DFT results

## Se in place of Ge at the interface of NiGe(212) on Ge(001), 1.55×10¹⁴ per cm²
HSE06 results
remark: a coarse k-mesh; an idealized interface; the same calculation in r2SCAN failed its lab check
change in electron barrier height upon doping: -0.26 eV